Calculated properties

| Formula | Symmetry | Functional | Result |
|---|---|---|---|
| beta-zirconium nitride chloride | - | r2SCAN+D3 | volume of the conventional unit cell (hexagonal axes) 310.9 Å³; number of formula units Z 6 |
| Pb2SrO2Br2 | P-1, no. 2 | r2SCAN+rVV10 | volume of the conventional unit cell 177.9 Å³; number of formula units Z 1 |
| beta-germanium nitride | - | r2SCAN | volume of the conventional unit cell (Z = 2) 172.6 Å³; volume per atom 12.33 Å³ |
| In5CrTi | Cmmm, no. 65 | r2SCAN | volume of the conventional unit cell (Z = 4) 606.8 Å³ |